VOF2 [Cc], transition: Néel by HSE06 fit to orders, Monte Carlo -> Néel temperature by the fit to orders in HSE06 15 K
lithium manganese fluoride (LiMnF3) [No. 161], transition: Néel by HSE06 fit to orders, Monte Carlo -> Néel temperature by the fit to orders in HSE06 46 K